Calculated properties

r2SCAN+rVV10 predicts that orthorhombic Ni3KTe3 (space group Immm, No. 71) (remark: the magnetic order is undecided) has a total magnetic moment of 1.91 μB/formula unit.